| formula | symmetry | case | functional | remark | result |
|---|---|---|---|---|---|
| Mg4Nb2O9 | P-3c1 | electrons | HSE06 with spin–orbit coupling | - | thermopower at 900 K for a doping level of 1e+18 cm⁻³ -715 μV K⁻¹; thermopower at 900 K for a doping level of 1e+19 cm⁻³ -517 μV K⁻¹; thermopower at 900 K for a doping level of 1e+20 cm⁻³ -321 μV K⁻¹ |
| Bi7Ta3O18 | P1 | holes | HSE06 | The holes are so heavy that they may hop rather than move in bands, which the calculation assumes | thermopower at 900 K for a doping level of 1e+18 cm⁻³ 705 μV K⁻¹; thermopower at 900 K for a doping level of 1e+19 cm⁻³ 507 μV K⁻¹; thermopower at 900 K for a doping level of 1e+20 cm⁻³ 307 μV K⁻¹; thermopower at 900 K for a doping level of 1e+21 cm⁻³ 102 μV K⁻¹ |
| SrAgScS₃ | #11 | mobile electrons | r²SCAN with spin–orbit coupling | The undoped crystal's own electrons and holes change the coefficient by 10 μV/K or more up to 10¹⁸ per cm³ at 900 K, and the second set's often at heavier doping and lower temperature too. Those values hang on the gap, and on giving electrons and holes the same relaxation time. r2SCAN usually makes a gap too narrow. HSE06 gives these bands a gap of 1.61 eV | thermopower at 900 K for a doping level of 1e+18 cm⁻³ -543 μV K⁻¹; thermopower at 900 K for a doping level of 1e+19 cm⁻³ -395 μV K⁻¹; thermopower at 900 K for a doping level of 1e+20 cm⁻³ -204 μV K⁻¹; thermopower at 900 K for a doping level of 1e+21 cm⁻³ -58 μV K⁻¹ |
| CuIn₃P₂S₂ | #115 | p-type carriers | r²SCAN with spin–orbit coupling | The undoped crystal's own electrons and holes change the coefficient by 10 μV/K or more up to 10¹⁸ per cm³ at 300 K, up to 10¹⁹ at 600 K and up to 10²⁰ at 900 K, and the second set's often at heavier doping and lower temperature too. Those values, of which some even have their sign reversed, hang on the gap, and on giving electrons and holes the same relaxation time. r2SCAN usually makes a gap too narrow. HSE06 gives these bands a gap of 1.02 eV | thermopower at 900 K for a doping level of 1e+18 cm⁻³ -143 μV K⁻¹; thermopower at 900 K for a doping level of 1e+19 cm⁻³ -96 μV K⁻¹; thermopower at 900 K for a doping level of 1e+20 cm⁻³ 294 μV K⁻¹; thermopower at 900 K for a doping level of 1e+21 cm⁻³ 182 μV K⁻¹ |
| CdGaSbTe | #160 | p-type carriers | HSE06 with spin–orbit coupling | - | thermopower at 900 K for a doping level of 1e+18 cm⁻³ 31 μV K⁻¹; thermopower at 900 K for a doping level of 1e+19 cm⁻³ 343 μV K⁻¹; thermopower at 900 K for a doping level of 1e+20 cm⁻³ 190 μV K⁻¹; thermopower at 900 K for a doping level of 1e+21 cm⁻³ 71 μV K⁻¹ |
| Cu2Te2Se5 | C2/m | holes | r²SCAN with spin–orbit coupling | The undoped crystal's own electrons and holes change the coefficient by 10 μV/K or more up to 10²¹ per cm³ at 300 K, up to 10²¹ at 600 K and up to 10²¹ at 900 K, and the second set's often at heavier doping and lower temperature too. Those values hang on the overlap, and on giving electrons and holes the same relaxation time. r2SCAN can close a real gap | thermopower at 900 K for a doping level of 1e+18 cm⁻³ 12 μV K⁻¹; thermopower at 900 K for a doping level of 1e+19 cm⁻³ 13 μV K⁻¹; thermopower at 900 K for a doping level of 1e+20 cm⁻³ 18 μV K⁻¹; thermopower at 900 K for a doping level of 1e+21 cm⁻³ 52 μV K⁻¹ |
| Ga2TeSe2 | I41md | electrons | HSE06 with spin–orbit coupling | - | thermopower at 900 K for a doping level of 1e+18 cm⁻³ -662 μV K⁻¹; thermopower at 900 K for a doping level of 1e+19 cm⁻³ -464 μV K⁻¹; thermopower at 900 K for a doping level of 1e+20 cm⁻³ -271 μV K⁻¹; thermopower at 900 K for a doping level of 1e+21 cm⁻³ -104 μV K⁻¹ |
| K2Si4O9 | P63/m | holes | r²SCAN with spin–orbit coupling | - | thermopower at 900 K for a doping level of 1e+18 cm⁻³ 800 μV K⁻¹; thermopower at 900 K for a doping level of 1e+19 cm⁻³ 602 μV K⁻¹; thermopower at 900 K for a doping level of 1e+20 cm⁻³ 403 μV K⁻¹; thermopower at 900 K for a doping level of 1e+21 cm⁻³ 205 μV K⁻¹ |
| nitratine (sodium nitrate) | - | p-type carriers | HSE06 with spin–orbit coupling | The holes are so heavy that they may hop rather than move in bands, which the calculation assumes | thermopower at 900 K for a doping level of 1e+18 cm⁻³ 918 μV K⁻¹; thermopower at 900 K for a doping level of 1e+19 cm⁻³ 720 μV K⁻¹; thermopower at 900 K for a doping level of 1e+20 cm⁻³ 521 μV K⁻¹; thermopower at 900 K for a doping level of 1e+21 cm⁻³ 321 μV K⁻¹ |
| DyPt₃B | #99 | p-type carriers | HSE06 | - | thermopower at 900 K for a doping level of 1e+18 cm⁻³ 3 μV K⁻¹; thermopower at 900 K for a doping level of 1e+19 cm⁻³ 3 μV K⁻¹; thermopower at 900 K for a doping level of 1e+20 cm⁻³ 3 μV K⁻¹; thermopower at 900 K for a doping level of 1e+21 cm⁻³ 6 μV K⁻¹ |
| CsLuS₂ | #166 | mobile electrons | r²SCAN with spin–orbit coupling | - | thermopower at 900 K for a doping level of 1e+18 cm⁻³ -650 μV K⁻¹; thermopower at 900 K for a doping level of 1e+19 cm⁻³ -452 μV K⁻¹; thermopower at 900 K for a doping level of 1e+20 cm⁻³ -258 μV K⁻¹; thermopower at 900 K for a doping level of 1e+21 cm⁻³ -97 μV K⁻¹ |
| SrNbVO₆ | #143 | mobile electrons | HSE06 with spin–orbit coupling | The electrons are so heavy that they may hop rather than move in bands, which the calculation assumes | thermopower at 900 K for a doping level of 1e+18 cm⁻³ -884 μV K⁻¹; thermopower at 900 K for a doping level of 1e+19 cm⁻³ -686 μV K⁻¹; thermopower at 900 K for a doping level of 1e+20 cm⁻³ -487 μV K⁻¹; thermopower at 900 K for a doping level of 1e+21 cm⁻³ -288 μV K⁻¹ |